Calculated properties

Compound  Symmetry  Case  Theory  Result
cubic ZnTe(110) on cubic Gd₂Ti₂O₇(110)  -  -  r²SCAN+rVV10  work of separation 0.402 J/m²; shortest distance across 1.99 Å; interface dipole 1.38 eV
InGaAs2  P-4m2  Pd migration by the interstitial mechanism, ordered zinc-blende, charge 0  HSE06  migration barrier (within the (0 0 1) plane) 0.20 eV
erbium nickelate (ErNiO₃)  P2₁/c, monoclinic  -  r2SCAN  mean field temperature without 4f moments 319 K; magnon bandwidth 861 meV
BaSrRu₂Si₂  P4mm, tetragonal  -  r²SCAN+rVV10  colour CIELAB (L*) 64; colour CIELAB (a*) 2; colour CIELAB (b*) -5; colour CIELAB (C*) 5